DFT results

niobium trialuminide (NbAl3) (Pmm2) by WC -> unit cell volume 64.90 Å³, number of atoms in the cell 4